Calculated properties

Within r²SCAN+rVV10, Li2MnO2 (P-3m1) is found to have a cell volume V of 45.00 Å³ and a number of formula units Z of 1.

Within r2SCAN, tetragonal Sr-Ni-Zn-Ga compound SrNiZn2Ga (P4/mmm) is found to have a unit cell volume of 99.35 Å³ and a number of atoms in the cell of 5.

monoclinic InSb2Se4Br (C2/m) was studied in B3LYP (remark: it relaxed far from the starting structure), where its conventional cell volume (32 atoms) equals 1150 Å³.

Within rev-vdW-DF2, 2H-NbS2 (P63/mmc) is found to have a volume of the conventional unit cell (6 atoms) of 117.1 Å³.

Within EAM (force field), cubic Ti-Ta-Fe-Co compound TiTaFeCo (F-43m) is found to have a cell volume (Z = 4) of 222.4 Å³.

Within optB88-vdW, α-Co2SiO4 is found to have a cell volume V (28 atoms) of 292.3 Å³.

tetragonal Mn2Si3O8 (P-4) was studied in r2SCAN, where its unit cell volume equals 526.5 Å³, its number of formula units Z equals 3 and its volume per atom equals 13.50 Å³.

Within r2SCAN, Fe2Co (P-3m1) is found to have a cell volume V (6 atoms) of 68.46 Å³.

monoclinic Ba2V3O9H (P2_1/m) was studied in r²SCAN+U, where its unit cell volume equals 410.4 Å³, its number of formula units Z equals 2 and its volume per atom equals 13.68 Å³.

Within PBEsol, hexagonal Ag2Sr2PAs (P-6m2) is found to have a unit cell volume of 139.8 Å³ and a number of formula units Z of 1.

orthorhombic Pt-Pd-Co-Ni compound Pt5PdCo4Ni2 (Imm2) was studied in PBEsol, where its unit-cell volume equals 308.8 Å³ and its number of formula units Z equals 2.

Within PET-OMAD-S (machine-learned potential), orthorhombic ZrTa2C2 (zirconium tantalum carbide) (Immm) is found to have a volume of the unit cell (Z = 2) of 136.2 Å³.

Within PET-OMat-S (machine-learned potential), monoclinic CdNa2SiSeS3 (P2) is found to have a cell volume V (16 atoms) of 360.5 Å³ and a volume per atom of 22.53 Å³.

Sc2In2GaN5 (R3m) was studied in PET-OMAD-S+D3(BJ) (machine-learned potential), where its unit-cell volume (hexagonal axes) equals 333.2 Å³ and its number of atoms in the cell equals 30.

Nb4VIr5 (P4/mmm) was studied in PET-MAD-S 1.6 (machine-learned potential), where its unit cell volume equals 154.9 Å³ and its number of formula units Z equals 1.

trigonal Cd3Hg2MgS3Te3 (P31m) was studied in LDA, where its unit cell volume equals 336.7 Å³ and its number of atoms in the cell equals 12.

Within PET-OMat-S+D3(BJ) (machine-learned potential), tetragonal Ga2MgSiSb4 (I-42m) is found to have a volume of the conventional unit cell of 468.8 Å³, a number of atoms in the cell of 16 and a volume per atom of 29.30 Å³.

cubic Ru-Co-Ga compound RuCoGa2 (Fm-3m) was studied in PBEsol, where its volume of the unit cell (16 atoms) equals 201.3 Å³.

Within r2SCAN, orthorhombic Pd-Pt-Au compound PdPtAu (Pmma) is found to have a cell volume of 190.4 Å³ and a number of atoms in the cell of 12.

tetragonal CaAl2Se4 (calcium aluminum selenide) (I-4) was studied in r²SCAN+rVV10, where its cell volume equals 361.8 Å³ and its number of atoms in the cell equals 14.

cubic Cs2KInI6 (cesium potassium indium iodide) (Fm-3m) was studied in CHGNet 0.3.0 (machine-learned potential), where its conventional cell volume equals 2045 Å³ and its number of atoms in the cell equals 40.

Within r²SCAN+rVV10, orthorhombic SiSe2 (Fdd2) is found to have a volume of the conventional unit cell (72 atoms) of 1983 Å³.

Within r2SCAN, monoclinic Nb4As3N (C2) is found to have a conventional cell volume of 256.8 Å³, a number of atoms in the cell of 16 and a volume per atom of 16.05 Å³.

Within r²SCAN+rVV10, cubic Ir6Al2B (iridium aluminum boride) (Fm-3m) is found to have a conventional cell volume (36 atoms) of 483.7 Å³.